Simulation summary

We ran r2SCAN+rVV10 on Bi2IrSe5 (C2/m) and found that its density is 8.17 g/cm³, its energy above competing phases is 88 meV/atom and its cohesive energy is 3.62 eV/atom.
When Mg<sub>8</sub>Sc<sub>15</sub>NbO<sub>32</sub> (R-3m) is calculated with PBE0, the density is 3.66 g/cm³ and the energy above competing phases is 58 meV/atom.
When NaPb<sub>2</sub>LaSnSe<sub>5</sub> (Cm) is calculated with r2SCAN, the density is 6.29 g/cm³ and the cohesive energy is 3.81 eV/atom.
We ran r2SCAN on TiFe<sub>3</sub>Co<sub>8</sub>Si<sub>4</sub> (Pm-3m) and found that its density is 7.45 g/cm³, its energy above competing phases is 15 meV/atom, its cohesive energy is 5.15 eV/atom and its states at Fermi level is 0.21 per eV per atom.
When layered Li<sub>2</sub>MnO<sub>3</sub> is calculated with r2SCAN+U, the density is 3.93 g/cm³ and the energy above competing phases is -82 meV/atom. Experimentally, Li2MnO3 (C2/m) has a density of 3.9 g/cm³ (monoclinic).
We ran r2SCAN on Ca<sub>3</sub>LaNi<sub>2</sub>Co<sub>2</sub>N<sub>4</sub> (Cmm2) and found that its density is 4.98 g/cm³, its energy above competing phases is 29 meV/atom, its cohesive energy is 4.79 eV/atom and its states at Fermi level is 0.20 per eV per atom.
When Ag2GeS3 (Cc) is calculated with PBEsol, the density is 4.937 g/cm³, the mean distance to the nearest neighbour is 2.308 Å, the lattice constant a is 6.702 Å, the lattice constant b is 12.10 Å, the lattice constant c is 6.664 Å and the β of the conventional cell is 106.8 °. Measurements on Ag2GeS3 (orthorhombic, Cmc21) find a density of 4.82 g/cm³ (experimental).
When Mn<sub>3</sub>Pb (Pm-3m) is calculated with r2SCAN (remark: not the ground state), the density is 8.471 g/cm³, the mean distance to the nearest neighbour is 2.954 Å, the lattice constant a is 4.178 Å and the mean distance from the Pb site to its 12 nearest neighbours is 2.954 Å.
We ran r2SCAN on MgNb<sub>2</sub>N<sub>3</sub> (P6<sub>3</sub>/mcm) and found that its density is 6.77 g/cm³, its energy above competing phases is -92 meV/atom, its cohesive energy is 6.20 eV/atom and its states at Fermi level is 0.01 per eV per atom.
We ran r2SCAN+rVV10 on Al<sub>28.8</sub>La<sub>11.2</sub>O<sub>60</sub> glass (remark: a learned potential made the glass) and found that its density is 4.288 g/cm³, its Young's modulus is 119.144 GPa, its mean coordination of the cations is 5.229, its mean bond length is 2.080 Å and its formation energy is -3.396 eV/atom.
When Sn<sub>2</sub>O<sub>3</sub>H<sub>2</sub> (R-3) is calculated with HSE06+D3, the density is 4.702 g/cm³, the mean distance to the nearest neighbour is 1.793 Å, the lattice constant a is 9.486 Å, the lattice constant c is 15.63 Å and the mean distance from the Sn site to its 4 nearest neighbours is 1.889 Å.
We ran HSE06+D3 on CuGeAsTe (R3m) and found that its density is 5.99 g/cm³ and its energy above competing phases is 72 meV/atom.
When Si–Ta–O glass (22.6 at.% Si, 9.2 at.% Ta and 68.2 at.% O) is calculated with a learned potential, the density is 3.546 g/cm³, the number density is 62.949 atoms/nm³ and the mean coordination of the cations is 4.327.
We ran PBEsol on Li<sub>27</sub>Cr<sub>4</sub>N<sub>16</sub> (I-43m) and found that its density is 2.39 g/cm³, its energy above competing phases is 36 meV/atom and its states at Fermi level is 0.32 per eV per atom.
We ran r2SCAN+rVV10 on Sc<sub>2</sub>Se<sub>3</sub> (Immm) and found that its density is 4.51 g/cm³ and its cohesive energy is 5.25 eV/atom. Measurements on Sc2Se3 (Fddd) find a cohesive energy of 4.91 eV per atom (heats of formation). Measurements on Sc2Se3 (Sc2S3 type, orthorhombic, Fddd) find a density of 4.55 g/cm³ (298 K).
When ScPt2Ga (P4/mmm) is calculated with r2SCAN, the density is 12.89 g/cm³, the mean distance to the nearest neighbour is 2.760 Å, the lattice constant a is 3.373 Å, the lattice constant c is 5.715 Å and the mean distance from the Pt site to its 14 nearest neighbours is 2.961 Å.